formula; space group; theory; result
AlTaO4; I41md; HSE06 hybrid DFT; "cell volume (Z = 4) 246.7 Å³; volume per atom 10.28 Å³"
NiCu2Sn2; P-6m2; PET-OMat-S (machine-learned potential); "cell volume 83.63 Å³; number of formula units Z 1; volume per atom 16.73 Å³"
trigonal AlSiTe₃; #162; optB88-vdW; "cell volume 297.3 Å³; number of atoms in the cell 10"
rhombohedral Ta₆CSb; #148; r2SCAN meta-GGA; "cell volume (hexagonal axes) 406.9 Å³; number of atoms in the cell 24; volume per atom 16.96 Å³"
orthorhombic Y-Rh-Zn compound YRhZn; #62; r2SCAN meta-GGA; "cell volume 224.2 Å³; number of formula units Z 4; volume per atom 18.68 Å³"
PtIr2Cu3; P-6m2; MACE-MPA-0 (machine-learned potential); "cell volume (Z = 1) 81.18 Å³; volume per atom 13.53 Å³"
cubic barium titanium molybdenum oxide Ba₂TiMoO₆; #225; PET-OMat-S (machine-learned potential); "cell volume 544.1 Å³; number of formula units Z 4"
trigonal platinum scandium telluride PtScTe; #164; r2SCAN meta-GGA; cell volume (6 atoms) 162.4 Å³
monoclinic lithium iron chromium oxide Li₂FeCrO₄; #15; DFT (PBE); "cell volume 288.3 Å³; number of formula units Z 4; volume per atom 9.010 Å³"
Ag2GeSe2S; Cmc21; r2SCAN meta-GGA; cell volume (Z = 4) 585.8 Å³
Ti2Nb4O; C2/m; r2SCAN meta-GGA; cell volume (Z = 2) 217.8 Å³
La3Mn2Sb3O14; R-3m; SevenNet-0 (machine-learned potential); "cell volume (hexagonal axes) 907.2 Å³; number of formula units Z 3"